{"compound": "NdAl3(BO3)4", "space_group": "R32", "method": "r2SCAN meta-GGA", "elastic stiffness C11 [GPa]": 400, "elastic stiffness C12 [GPa]": 210, "elastic stiffness C13 [GPa]": 104, "elastic stiffness C33 [GPa]": 257, "elastic stiffness C44 [GPa]": 74.5, "elastic stiffness C14 [GPa]": 22.6}
{"compound": "Ba8Pd3P", "space_group": "R-3m", "method": "r2SCAN+rVV10", "elastic stiffness C11 [GPa]": 29.1, "elastic stiffness C12 [GPa]": 12.7, "elastic stiffness C13 [GPa]": 8.1, "elastic stiffness C33 [GPa]": 18.0, "elastic stiffness C44 [GPa]": 3.8, "elastic stiffness C14 [GPa]": 1.6}
{"compound": "Lu6UO12", "space_group": "R-3", "method": "r2SCAN meta-GGA", "elastic stiffness C15 [GPa]": 8.2}
{"compound": "MnW(PO4)2", "space_group": "P21/m", "method": "r2SCAN+U", "elastic stiffness C44 [GPa]": 34.6, "elastic stiffness C55 [GPa]": 34.1, "elastic stiffness C66 [GPa]": 23.0, "elastic stiffness C15 [GPa]": 5.9, "elastic stiffness C25 [GPa]": 9.1, "elastic stiffness C35 [GPa]": 13.9}
{"compound": "Al5P3Se3", "space_group": "Pmm2", "method": "r2SCAN meta-GGA", "elastic stiffness C44 [GPa]": 40.5, "elastic stiffness C55 [GPa]": 48.9, "elastic stiffness C66 [GPa]": 17.4}
{"compound": "Ti6GeBi2", "space_group": "P-62m", "method": "r2SCAN meta-GGA", "elastic stiffness C11 [GPa]": 181, "elastic stiffness C12 [GPa]": 93.7, "elastic stiffness C13 [GPa]": 77.5, "elastic stiffness C33 [GPa]": 164, "elastic stiffness C44 [GPa]": 58.0}
{"compound": "Mg6Bi2PN", "space_group": "Fm-3m", "method": "r2SCAN meta-GGA", "elastic stiffness C11 [GPa]": 129, "elastic stiffness C12 [GPa]": 33.4, "elastic stiffness C44 [GPa]": 37.9}
{"compound": "La2MnAlS6", "space_group": "P21/c", "method": "r2SCAN meta-GGA", "elastic stiffness C44 [GPa]": 48.4, "elastic stiffness C55 [GPa]": 40.3, "elastic stiffness C66 [GPa]": 36.3, "elastic stiffness C15 [GPa]": -1.9, "elastic stiffness C25 [GPa]": -1.1, "elastic stiffness C35 [GPa]": -6.9}
{"compound": "Mg2Pd3Al", "space_group": "P-3m1", "method": "r2SCAN meta-GGA", "elastic stiffness C11 [GPa]": 202, "elastic stiffness C12 [GPa]": 98.0, "elastic stiffness C13 [GPa]": 77.1, "elastic stiffness C33 [GPa]": 212, "elastic stiffness C44 [GPa]": 35.7, "elastic stiffness C14 [GPa]": -25.5}
{"compound": "Mo3Fe3C", "space_group": "Fd-3m", "method": "r2SCAN meta-GGA", "elastic stiffness C11 [GPa]": 399, "elastic stiffness C12 [GPa]": 142, "elastic stiffness C44 [GPa]": 104}
{"compound": "SrLaN4", "space_group": "C2", "method": "r2SCAN meta-GGA", "elastic stiffness C11 [GPa]": 153, "elastic stiffness C12 [GPa]": 59.6, "elastic stiffness C13 [GPa]": 55.2, "elastic stiffness C22 [GPa]": 133, "elastic stiffness C23 [GPa]": 68.8, "elastic stiffness C33 [GPa]": 124}
{"compound": "ordered ZnSn0.5Si0.5N2", "space_group": "Pmn21", "method": "r2SCAN meta-GGA", "elastic stiffness C44 [GPa]": 76.3, "elastic stiffness C55 [GPa]": 79.8, "elastic stiffness C66 [GPa]": 88.8}